According to AMSET (on r²SCAN's bands), Sr3SnS4 [R3m, No. 160] (wavelength: 580, thickness: 500, diameter: 5, bias: 0, gap: HSE06, bands: semilocal) has a mobility of electrons in the photodiode of 70.5 cm²/(V s) and a mobility of holes in the photodiode of 106.5 cm²/(V s).

According to AMSET (on r²SCAN's bands), MgSiO3 (magnesium metasilicate) [P-1, No. 2] has a mobility of electrons in the photodiode of 42.0 cm²/(V s) and a mobility of holes in the photodiode of 0.6 cm²/(V s).

According to AMSET (on r²SCAN's bands), InGeAsS [P63mc] (wavelength: 580, thickness: 500, diameter: 5, bias: 0, gap: HSE06, bands: semilocal) has a mobility of electrons in the photodiode of 321.6 cm²/(V s) and a mobility of holes in the photodiode of 236.7 cm²/(V s).